## NbSn2S6 in R-3
rVV10 results
unit-cell volume (hexagonal axes, 27 atoms): 624.5 Å³
volume per atom: 23.13 Å³

## Co4Pt3 in I4/mmm
PET-OMat-S (machine-learned potential) results
unit cell volume: 182.7 Å³
number of formula units Z: 2

## Co2Ni2AgAl5 in P2/m
DFT (PBEsol) results
unit cell volume: 123.5 Å³
number of atoms in the cell: 10

## W2MoO9 in Cmmm
PET-OMAD-S (machine-learned potential) results
volume of the conventional unit cell: 360.2 Å³
number of formula units Z: 2

## K2Na2MgZn3P4 in Fmm2
DFT (PBEsol) results
cell volume: 1014 Å³
number of atoms in the cell: 48

## L12 FeNi3
DFT (PBE) results
cell volume: 44.46 Å³
number of atoms in the cell: 4

## CuGe2Sb3 in Imm2
DFT-LDA results
unit cell volume: 328.0 Å³
number of atoms in the cell: 12

## K3LuI6 in C2
r2SCAN+rVV10 results
unit cell volume (20 atoms): 910.0 Å³

## Rb3GdF6 in P21/c
DFT (r2SCAN) results
cell volume V: 424.2 Å³
number of formula units Z: 2

## V5Zn in Cmmm
PET-MAD-S 1.6 (machine-learned potential) results
unit cell volume (Z = 2): 159.9 Å³

## MgGe2SnO5 in P3m1
r2SCAN+rVV10 results
volume of the unit cell: 133.0 Å³
number of formula units Z: 1

## Zr4C3 in Cmmm
DFT (r2SCAN) results
unit cell volume (Z = 2): 209.2 Å³

## InCuSn in F-43m
HSEsol results
volume of the unit cell: 251.3 Å³
number of atoms in the cell: 12
volume per atom: 20.94 Å³

## MgRhAuZn in F-43m
DFT (r2SCAN) results
unit cell volume (16 atoms): 238.7 Å³

## beta-Zr in Im-3m
PET-OMAD-S (machine-learned potential) results
unit cell volume: 43.54 Å³
number of atoms in the cell: 2

## TeSeO in P1
r2SCAN+rVV10 results
unit-cell volume: 1673 Å³
number of formula units Z: 24

## Na4TiO4 in P-1
SevenNet-0 (machine-learned potential) results
cell volume: 261.6 Å³
number of formula units Z: 2
volume per atom: 14.53 Å³

## Al3AsSb2 in P-4m2
PET-OMat-S (machine-learned potential) results
unit cell volume (12 atoms): 334.5 Å³

## GaAlNP in Pmm2
PET-MAD-S 1.6 (machine-learned potential) results
conventional cell volume (4 atoms): 60.36 Å³

## Al4BAs5 in R3m
GFN1-xTB (tight binding) results
unit cell volume (hexagonal axes): 599.5 Å³
number of formula units Z: 3

## RbGeAs in P6_3mc
DFT (r2SCAN) results
unit cell volume (Z = 2): 174.7 Å³

## CaCu3Mn2Ru2O12 in C2/m
r2SCAN+U results
volume of the unit cell (40 atoms): 402.4 Å³
volume per atom: 10.06 Å³

## fluorite-type SrF2
PBE+D3(BJ) results
unit-cell volume: 200.5 Å³
number of atoms in the cell: 12
volume per atom: 16.71 Å³

## Zr2V3Ni in P6_3/mmc
DFT (r2SCAN) results
cell volume (Z = 2): 191.2 Å³

## SrSi2 in P4_332
DFT (PBEsol) results
volume of the unit cell: 273.7 Å³
number of formula units Z: 4
volume per atom: 22.81 Å³

## MgAl2S4 in Fd-3m
DFT (r2SCAN) results
cell volume: 1056 Å³
number of formula units Z: 8

## Ba2ZnCuAl6 in R-3m
r2SCAN+rVV10+SOC results
unit cell volume (hexagonal axes): 688.3 Å³
number of formula units Z: 3

## ZrIrBi in F-43m
r2SCAN+rVV10 results
cell volume: 264.8 Å³
number of atoms in the cell: 12

## Hf4Si2CN in P-3m1
DFT (PBEsol) results
cell volume V: 118.6 Å³
number of formula units Z: 1
volume per atom: 14.82 Å³

## MgIn2GaSn2 in Ibam
DFT (r2SCAN) results
cell volume (Z = 4): 608.3 Å³
volume per atom: 25.34 Å³

## 3C-Ag
revTPSS results
volume of the unit cell (4 atoms): 66.48 Å³

## ZrAuCu4 in F-43m
EAM (force field) results
volume of the conventional unit cell: 331.2 Å³
number of formula units Z: 4